DFT results

DFT (r2SCAN) gives dinickel germanide in P63/mmc, #194 a field gradient Vzz (Ge) of 8.63 ×10²¹ V/m², a field gradient's asymmetry (Ge) of 0.00, a quadrupole coupling size (Ge) of 40.9 MHz and a highest NQR line (Ge) of 6.82 MHz.
r2SCAN+U predicts that CuF6Ru in P-1, #2 has a field gradient Vzz (Cu) of -23.4 ×10²¹ V/m², a field gradient's asymmetry (Cu) of 0.18, a quadrupole coupling size (Cu) of 124 MHz, a highest NQR line (Cu) of 62.5 MHz, a field gradient Vzz (Ru) of 15.0 ×10²¹ V/m² and a field gradient's asymmetry (Ru) of 0.24.
r2SCAN+rVV10 gives AsCl6CsNa in P312, #149 a field gradient Vzz (Cs) of -5.87 ×10²¹ V/m², a field gradient's asymmetry (Cs) of 0.00, a quadrupole coupling size (Cs) of 0.487 MHz, a highest NQR line (Cs) of 0.104 MHz, a field gradient Vzz (Na) of 0.43 ×10²¹ V/m² and a field gradient's asymmetry (Na) of 0.00.
DFT (r2SCAN) predicts that Na3O12Pa4Rb in Im-3, #204 has a field gradient Vzz (Rb) of 0.00 ×10²¹ V/m², a field gradient Vzz (Na) of 2.03 ×10²¹ V/m², a field gradient's asymmetry (Na) of 0.01, a quadrupole coupling size (Na) of 5.11 MHz, a highest NQR line (Na) of 2.55 MHz and a field gradient Vzz (Pa) of 8.63 ×10²¹ V/m².
DFT (r2SCAN) gives Ca2PaPuO8 in Cmmm a field gradient Vzz (Ca) of 0.85 ×10²¹ V/m², a field gradient's asymmetry (Ca) of 0.83, a quadrupole coupling size (Ca) of 0.838 MHz and a highest NQR line (Ca) of 0.166 MHz.
r2SCAN+U+rVV10 predicts that BaBr8Fe2Rb in P-1, #2 has a field gradient Vzz (Rb) of -2.11 ×10²¹ V/m², a field gradient's asymmetry (Rb) of 0.69, a quadrupole coupling size (Rb) of 6.82 MHz, a highest NQR line (Rb) of 3.67 MHz, a field gradient Vzz (Ba) of 5.70 ×10²¹ V/m² and a field gradient's asymmetry (Ba) of 0.60.
DFT (r2SCAN) predicts that Ca2GeRhSn in C2/m, #12 has a field gradient Vzz (Rh) of 4.56 ×10²¹ V/m², a field gradient's asymmetry (Rh) of 0.42, a field gradient Vzz (Sn) of 14.6 ×10²¹ V/m², a field gradient's asymmetry (Sn) of 0.89, a field gradient Vzz (Ge) of 7.55 ×10²¹ V/m² and a field gradient's asymmetry (Ge) of 0.35.
DFT (r2SCAN) gives LaN3Ta in C2/m, #12 a field gradient Vzz (La) of 19.9 ×10²¹ V/m², a field gradient's asymmetry (La) of 0.64, a quadrupole coupling size (La) of 99.1 MHz, a highest NQR line (La) of 20.3 MHz, a field gradient Vzz (Ta) of -6.56 ×10²¹ V/m² and a field gradient's asymmetry (Ta) of 0.98.
DFT (r2SCAN) predicts that CsLuO8Se2 in P-3, #147 has a field gradient Vzz (Cs) of 6.41 ×10²¹ V/m², a field gradient's asymmetry (Cs) of 0.00, a quadrupole coupling size (Cs) of 0.532 MHz, a highest NQR line (Cs) of 0.114 MHz, a field gradient Vzz (Lu) of -4.28 ×10²¹ V/m² and a field gradient's asymmetry (Lu) of 0.00.
DFT (r2SCAN) predicts that Ca3N8WZr3 in R-3m, #166 has a field gradient Vzz (Ca) of -2.97 ×10²¹ V/m², a field gradient's asymmetry (Ca) of 0.03, a quadrupole coupling size (Ca) of 2.93 MHz, a highest NQR line (Ca) of 0.627 MHz, a field gradient Vzz (Zr) of 4.81 ×10²¹ V/m² and a field gradient's asymmetry (Zr) of 0.62.
r2SCAN+rVV10 gives C20H40Ag2N2O6S8 in P-1, #2 a field gradient Vzz (Ag) of -9.64 ×10²¹ V/m², a field gradient's asymmetry (Ag) of 0.61, a field gradient Vzz (N) of -0.27 ×10²¹ V/m², a field gradient's asymmetry (N) of 0.39, a quadrupole coupling size (N) of 0.135 MHz and a highest NQR line (N) of 0.115 MHz.
DFT (r2SCAN) predicts that AgCuTiSe3 in P21/m has a field gradient Vzz (Ag) of 8.63 ×10²¹ V/m², a field gradient's asymmetry (Ag) of 0.17, a field gradient Vzz (Cu) of 0.81 ×10²¹ V/m², a field gradient's asymmetry (Cu) of 0.43, a quadrupole coupling size (Cu) of 4.29 MHz and a highest NQR line (Cu) of 2.21 MHz.
DFT (r2SCAN) predicts that AsNiP2Si in Cm, #8 has a field gradient Vzz (As) of 10.3 ×10²¹ V/m², a field gradient's asymmetry (As) of 0.37, a quadrupole coupling size (As) of 77.4 MHz and a highest NQR line (As) of 39.6 MHz.
r2SCAN+rVV10 gives Fr2Hg3I8 in Cm, #8 a field gradient Vzz (Fr) of 10.0 ×10²¹ V/m² and a field gradient's asymmetry (Fr) of 0.13.
DFT (r2SCAN) gives GeO8Ti3 in C222, #21 a field gradient Vzz (Ge) of -0.123 ×10²¹ V/m², a field gradient's asymmetry (Ge) of 0.20, a quadrupole coupling size (Ge) of 0.583 MHz and a highest NQR line (Ge) of 0.097 MHz.
r2SCAN+rVV10 predicts that C11H12FIN4O3 in P1, #1 has a field gradient Vzz (I) of 117 ×10²¹ V/m², a field gradient's asymmetry (I) of 0.09, a quadrupole coupling size (I) of 1948 MHz, a highest NQR line (I) of 583 MHz, a field gradient Vzz (F) of 27.6 ×10²¹ V/m² and a field gradient's asymmetry (F) of 0.04.